Calculated properties

[r2SCAN+rVV10] NaCaHgBi intermetallic (space group F4̄3m, No. 216): energy above the ground-state hull = 0.0 meV atom⁻¹, crystal binding energy relative to isolated atoms = 2.33 eV atom⁻¹, calculated density = 7.15 g/cm3, energy of formation including the spin-orbit interaction = -0.668 eV atom⁻¹
[r2SCAN meta-GGA] YTaPt₆ intermetallic (space group P4/mmm, No. 123): formation energy from the elements = -0.9 eV atom⁻¹
[r2SCAN meta-GGA] CaIn₂ intermetallic (space group P6₃/mmc, No. 194), (0001) surface, terminated by half a layer of Ca, with In beneath: work function = 2.7 eV
[r2SCAN+rVV10] K3Y2SbTe6 (space group C2/m): energy above the ground-state hull = 1 meV atom⁻¹, crystal binding energy relative to isolated atoms = 3.75 eV atom⁻¹, calculated density = 4.67 g/cm3, energy of formation including the spin-orbit interaction = -1.302 eV atom⁻¹